Simulation summary

Task: estimate the r2SCAN + spin-orbit coupling result for FeAu4 in I4/m.
Answer: magnetic anisotropy constant 0.77 MJ/m³ and magnetic anisotropy energy 0.40 meV per magnetic atom